PET-OMat-S (machine-learned potential) run on Al3Co4Ir4Rh (space group P2/m, #10) finished: conventional cell volume = 155.9 Å³, number of formula units Z = 1
PET-OMat-S (machine-learned potential) run on CMn2 (space group I4/mcm, #140) finished: unit cell volume = 102.8 Å³, number of atoms in the cell = 12, volume per atom = 8.569 Å³
r²SCAN run on KHg2 (space group Imma) finished: unit cell volume = 380.8 Å³, number of formula units Z = 4, volume per atom = 31.73 Å³
r2SCAN+rVV10 run on Bi2Sb2Te3 (space group R-3m, #166) finished: unit cell volume (hexagonal axes) = 706.2 Å³, number of atoms in the cell = 21
HSE run on ZrMoGe2Sb2 (space group P4mm) finished: volume of the conventional unit cell (6 atoms) = 115.0 Å³
r2SCAN+rVV10 run on HKS4 (space group P-1, #2) finished: conventional cell volume = 302.2 Å³, number of atoms in the cell = 12, volume per atom = 25.18 Å³
r2SCAN+rVV10 run on Ba2GaPd4Sn (space group P21/m, #11) finished: cell volume V (Z = 2) = 388.8 Å³
MACE-MPA-0 (machine-learned potential) run on Cs6OTe2 (space group Fm-3m) finished: cell volume (36 atoms) = 1600 Å³
Stillinger-Weber (force field) run on Cd4SSe3 (space group P-43m, #215) finished: conventional cell volume = 215.6 Å³, number of formula units Z = 1, volume per atom = 26.95 Å³
HSE run on Al2AsGaInSb3 (space group Cm, #8) finished: volume of the conventional unit cell = 372.1 Å³, number of formula units Z = 2
r²SCAN run on Ba2GdNaS4 (space group Fmm2, #42) finished: unit cell volume (Z = 4) = 933.1 Å³
GGA-PBE run on Y2Ga3N5 (space group I4/mmm) finished: unit-cell volume (20 atoms) = 245.6 Å³
r2SCAN+D3(BJ) run on C10H12O8 (space group P-1) finished: volume of the unit cell (30 atoms) = 282.1 Å³, volume per atom = 9.403 Å³
r2SCAN+U run on Ba3Fe2O9Ti (space group P-3m1, #164) finished: conventional cell volume (15 atoms) = 188.6 Å³
GGA-PBE run on kuramite Cu3S4Sn finished: cell volume = 316.0 Å³, number of formula units Z = 2, volume per atom = 19.75 Å³
DFT-LDA run on In (space group Im-3m, #229) finished: volume of the conventional unit cell = 49.88 Å³, number of atoms in the cell = 2, volume per atom = 24.94 Å³
SevenNet-0 (machine-learned potential) run on Ca6O2PbSn (space group Fm-3m, #225) finished: unit cell volume (40 atoms) = 918.4 Å³, volume per atom = 22.96 Å³
GGA-PBEsol run on AlAsCo2Ta2 (space group I-42d, #122) finished: unit cell volume = 364.4 Å³, number of atoms in the cell = 24
r²SCAN run on ZrNiAl2 (space group R-3m) finished: volume of the conventional unit cell (hexagonal axes, Z = 9) = 559.4 Å³, volume per atom = 15.54 Å³
r2SCAN+rVV10 run on BaCl4Li2 (space group I-42d, #122) finished: unit cell volume (Z = 4) = 701.1 Å³
r²SCAN run on Nb8Si (space group C2/m, #12) finished: unit-cell volume = 635.8 Å³, number of formula units Z = 4
r²SCAN run on SrCu3O4 (space group Cmmm) finished: unit cell volume = 212.5 Å³, number of atoms in the cell = 16
r²SCAN run on Ga3Nb12Pt (space group Pmmm, #47) finished: unit cell volume (16 atoms) = 275.5 Å³
GGA-PBEsol run on Al2FeIr2PdTi2 (space group P-4m2, #115) finished: unit-cell volume (8 atoms) = 109.7 Å³, volume per atom = 13.71 Å³